DFT results

r²SCAN gives NaTcF5 (C2/c) a mean Bader basin volume (Na) of 8.4 Å³, a mean Bader basin volume (Tc) of 10.6 Å³ and a mean Bader basin volume (F) of 16.7 Å³. r2SCAN+rVV10 gives K2LaAcS4 (P2/m, #10) a mean Bader basin volume (K) of 21.6 Å³, a mean Bader basin volume (La) of 21.7 Å³, a mean Bader basin volume (Ac) of 24.9 Å³ and a mean Bader basin volume (S) of 36.9 Å³. r²SCAN predicts that SrZn2Al4 (Cmmm, #65) has a mean Bader basin volume (Sr) of 18.8 Å³, a mean Bader basin volume (Zn) of 23.2 Å³ and a mean Bader basin volume (Al) of 17.2 Å³. r²SCAN predicts that CsBi(SO4)2 (R-3, #148) has a mean Bader basin volume (Cs) of 36.3 Å³, a mean Bader basin volume (Bi) of 17.8 Å³, a mean Bader basin volume (S) of 3.6 Å³ and a mean Bader basin volume (O) of 17.0 Å³.